{"formula": "Pt₂Ag", "sg": "P3̄m1", "xc": "r2SCAN", "stiffness matrix element C11 [GPa]": 356, "stiffness matrix element C12 [GPa]": 161, "stiffness matrix element C13 [GPa]": 141, "stiffness matrix element C33 [GPa]": 285, "stiffness matrix element C44 [GPa]": 31.9, "stiffness matrix element C14 [GPa]": -12.4}
{"formula": "Na₃LiSr₂O₄", "sg": "Cm", "xc": "PBEsol", "average volume per atom [A^3/atom]": 14.5}
{"formula": "Mg₃PdPt", "sg": "Cmcm", "xc": "r2SCAN", "ε′(633 nm)": -12, "optical dielectric constant (imaginary part, 633 nm)": 9.5}
{"formula": "Cu4As", "sg": "I4/m", "case": "-1.2% uniaxial strain along [110]", "xc": "PET-OMAD-S (machine-learned potential)", "minimum optical phonon frequency ω_min at the Γ point (imaginary modes negative) [cm⁻¹]": 106.9}
{"formula": "amorphous Ge31Te48Se21", "xc": "r2SCAN+rVV10", "remark": "a learned potential made the glass", "average BEC of Ge [e]": 2.15, "average BEC of Se [e]": -1.64, "average BEC of Te [e]": -0.68}
{"formula": "Sc₂Co₃Ir", "sg": "P6₃/mmc", "xc": "r2SCAN", "absolute value of the spin moment μ_S at the Sc site (SOC included) [Bohr magnetons]": 0.17, "absolute value of the spin moment μ_S at the Co site (SOC included) [Bohr magnetons]": 1.60}
{"formula": "Mn6ZnP4", "sg": "P-6m2", "xc": "r2SCAN", "average volume per atom [A^3/atom]": 13.4}
{"formula": "ZrMo2Se4Te2", "sg": "Cm", "case": "+1.5% biaxial strain in the (010) plane", "xc": "r2SCAN+rVV10", "lattice parameter along the a axis [Å]": 13.92, "lattice constant b [Å]": 3.425, "c-axis length [Å]": 10.68, "ρ [g/cm^3]": 6.484, "⟨d_NN⟩ [Å]": 2.607, "min. Se–1NN distance [Å]": 2.522}
{"formula": "CaInO2Cl", "sg": "C2/m", "xc": "HSE06", "calculated bandgap [eV]": 4.35}
{"formula": "AcAs", "sg": "Fm3̄m", "xc": "derived from AMSET without the carriers' screening of phonons (r2SCAN's bands fitted to HSE06's, with spin-orbit coupling), and from the phonons' Boltzmann equation (r2SCAN)", "peak p-type ZT at 600 K with the lattice thermal conductivity scaled from 300 K": 0.2368}
{"formula": "MgFeGaO₄", "sg": "Imma", "xc": "r2SCAN+U", "stiffness matrix element C44 [GPa]": 110, "stiffness matrix element C55 [GPa]": 108, "stiffness matrix element C66 [GPa]": 48.2}
{"formula": "Ho₂FeAl₃", "sg": "R3̄m", "case": "(202̄5) facet", "xc": "r2SCAN+rVV10", "surface energy γ [J m-2]": 1.71}
{"formula": "Mo₂CoNi", "sg": "Pmm2", "xc": "r2SCAN", "bulk modulus B_0 [GPa]": 238}
{"formula": "PbₓMn₁₋ₓS (x = 0.5)", "sg": "Fm3̄m", "case": "randomly substituted solid solution", "xc": "r2SCAN+rVV10", "remark": "The cell didn't keep the structure that is given, since its atoms lie 0.36 Å (rms) from their sites, so its values are those of a distorted form", "formation energy from the elements [eV per atom]": -0.80}
{"formula": "KBeScF₆", "sg": "P2₁/m", "xc": "r2SCAN shifted to the HSE06 gap", "E_onset (direct absorption, α = 1/μm) [eV]": 8.89, "calculated absorption edge offset above E_g [eV]": 0.21, "E_onset (direct absorption, α = 10/μm) [eV]": 9.42, "absorption coefficient at 589 nm from direct transitions [per μm]": 0.00, "η_max of an ideal 0.5 μm thick solar cell (direct transitions only) [%]": 0.0}
{"formula": "C₄H₅N₃O₅", "sg": "P1̄", "xc": "HSE06", "calculated E_g (direct) [eV]": 3.67, "calculated E_g^SOC [eV]": 3.61}
{"formula": "Nb₅Ge₃", "sg": "I4/mcm", "xc": "r2SCAN", "mean Nb Bader volume [Å3]": 15.6, "mean Ge Bader volume [Å3]": 18.5}
{"formula": "Mg₂Cd₂TeSe₃", "sg": "C2", "case": "point defect Te_Se, 4c site (0.25, 0.24, 0.26)", "xc": "r2SCAN+rVV10 with HSE06 band edges", "ε(0/1+) − E_v [eV]": 0.11, "E_c − ε(0/1+) [eV]": 2.27}
{"formula": "Y₃RuZn₂", "sg": "P4/mmm", "xc": "r2SCAN", "ε′(633 nm)": 3.7, "optical dielectric constant (imaginary part, 633 nm)": 20}
{"formula": "TiMo₂CN₂", "sg": "P3m1", "xc": "BEEF-vdW", "calculated bandgap [eV]": 0.00}
{"formula": "SrFeNiP₂", "sg": "I4̄m2", "xc": "r2SCAN", "stiffness matrix element C11 [GPa]": 179, "stiffness matrix element C12 [GPa]": 24.5, "stiffness matrix element C13 [GPa]": 55.2, "stiffness matrix element C33 [GPa]": 96.2, "stiffness matrix element C44 [GPa]": 41.4, "stiffness matrix element C66 [GPa]": 52.6}
{"formula": "Rb₂KMg₂Cl₇", "sg": "I4/mmm", "xc": "r2SCAN+rVV10", "mean Rb Bader volume [Å3]": 27.8, "mean K Bader volume [Å3]": 21.7, "mean Mg Bader volume [Å3]": 5.4, "mean Cl Bader volume [Å3]": 32.0}
{"formula": "SrAlGe", "sg": "P6̄m2", "case": "point defect V_Al (q = 0), under aluminum-rich conditions", "xc": "r2SCAN", "formation energy without structural relaxation [eV]": 0.78}
{"formula": "ScGa₅Al", "sg": "P4/mmm", "xc": "r2SCAN", "Al 3p orbital occupancy per atom": 2.1, "centre of gravity of the occupied Al 3p states with respect to the Fermi energy [eV]": -5.42}
{"formula": "InGa₇As₈", "sg": "F4̄3m", "case": "point defect V_Ga, Wyckoff position 24g (0.0, 0.25, 0.25)", "xc": "HSE06", "ε(3−/2−) − E_v [eV]": 0.89, "E_c − ε(3−/2−) [eV]": 0.16}
{"formula": "film of VIr₃(100) on TiAl(001)", "xc": "r2SCAN+rVV10", "work of interfacial separation [J m-2]": 7.21, "shortest interfacial contact distance [Å]": 2.71, "contact potential difference [eV]": 0.520}
{"formula": "BaPt₂Bi₂", "sg": "I4/mmm", "xc": "r2SCAN+rVV10", "electric field gradient V_zz at Ba [×10²¹ V/m²]": 6.00, "quadrupole asymmetry parameter for barium": 0.00, "magnitude of the Ba quadrupole coupling constant [MHz]": 34.3, "maximum barium nuclear quadrupole resonance (NQR) frequency [MHz]": 17.1, "electric field gradient V_zz at Bi [×10²¹ V/m²]": -30.5, "quadrupole asymmetry parameter for bismuth": 0.00}
{"formula": "Mg₃In₂Sn₆", "sg": "P1̄", "xc": "r2SCAN", "mean atoms-in-molecules (AIM) charge on Mg [e]": 1.44, "mean atoms-in-molecules (AIM) charge on In [e]": -0.17, "mean atoms-in-molecules (AIM) charge on Sn [e]": -0.66}
{"formula": "La₂Pt₄ZnAg₃", "sg": "C222", "case": "ε_biax = -1% in the (100) plane", "xc": "r2SCAN", "average volume per atom [A^3/atom]": 20.3}
{"formula": "MgY₂Zn₃Cd", "sg": "Cm", "xc": "PET-MAD-S 1.6 (machine-learned potential)", "bulk modulus B_0 [GPa]": 61}
{"formula": "Mg₃Zn₄Ga₄", "sg": "Immm", "xc": "r2SCAN", "shortest Zn–Ga bond length [Å]": 2.45, "shortest Mg–Ga bond length [Å]": 2.97, "shortest Mg–Zn bond length [Å]": 2.98}
{"formula": "Sr3CuAu", "sg": "C2/m", "xc": "r2SCAN", "ε′(633 nm)": -8.2, "optical dielectric constant (imaginary part, 633 nm)": 8.0}